First-principles data

formula	theory	share of the lattice thermal conductivity that is tunnelling between modes at 300 K by the Boltzmann equation in r2SCAN+U [%]	mean width of the phonons, as a share of their frequency, in r2SCAN+U at 300 K [%]
popovite (Cu₅O₂(AsO₄)₂)	Boltzmann equation in r2SCAN+U	18.00	4.0